Simulation summary

1. Sc2CoGe6 (scandium cobalt germanide) (Cmce), (001) face: PET-MAD adsorption energy of intact CH4 from a machine-learned potential, with geometries optimized by the same potential -0.15 eV